First-principles data

Crystal	Space group	Method	Result
SrTaO$_2$	C2/m, No. 12	r2SCAN	conventional cell volume 106.9 Å³; number of formula units Z 2
indium oxychloride (InOCl)	Pmmn, No. 59	r²SCAN+rVV10	conventional cell volume 116.2 Å³; number of formula units Z 2
MgCd$_2$CuO$_4$	R3m, No. 160	PBEsol	conventional cell volume (hexagonal axes) 328.2 Å³; number of formula units Z 3
Th$_4$AsSe$_2$S	P2/m, No. 10	r²SCAN+rVV10	conventional cell volume (Z = 1) 204.4 Å³
YSc$_4$N$_5$	P6$_3$/mmc, No. 194	r2SCAN	conventional cell volume 239.2 Å³; number of formula units Z 2
In2Al2GaP5	C2	PET-OMat-S (machine-learned potential)	conventional cell volume 457.4 Å³; number of formula units Z 2; volume per atom 22.87 Å³
NaTbO$_2$	R$\bar{3}$m, No. 166	r2SCAN	conventional cell volume (hexagonal axes) 167.8 Å³; number of atoms in the cell 12
Ir$_3$Pt	Pm$\bar{3}$m, No. 221	PBE	conventional cell volume 59.06 Å³; number of formula units Z 1
AgCu$_2$Al$_3$O$_6$	C2/m, No. 12	MACE-MPA-0 (machine-learned potential)	conventional cell volume 257.4 Å³; number of formula units Z 2; volume per atom 10.72 Å³
Sc$_3$MnPb$_2$	P$\bar{3}$m1, No. 164	r2SCAN	conventional cell volume 134.3 Å³; number of formula units Z 1
wurtzite zinc telluride	P6$_3$mc, No. 186	PBEsol	conventional cell volume 111.8 Å³; number of formula units Z 2; volume per atom 27.95 Å³
SrMgO$_4$	C2, No. 5	MACE-MPA-0 (machine-learned potential)	conventional cell volume (12 atoms) 152.3 Å³
CdSn$_2$Se$_3$	Immm, No. 71	SCAN	conventional cell volume 310.2 Å³; number of formula units Z 2
Ta$_2$Hg	I4/mmm, No. 139	r2SCAN	conventional cell volume 112.4 Å³; number of formula units Z 2; volume per atom 18.73 Å³
CsLuO$_2$	P6$_3$/mmc, No. 194	PBEsol	conventional cell volume (8 atoms) 138.3 Å³; volume per atom 17.28 Å³
BaTiIrGa	F$\bar{4}$3m, No. 216	PBEsol	conventional cell volume 303.2 Å³; number of atoms in the cell 16